First-principles data

Compound, Space group, Functional, Superconducting transition temperature from isotropic Eliashberg theory [K]
tetragonal ZrHgCd2, P4/mmm, isotropic Eliashberg theory in r²SCAN, 0.4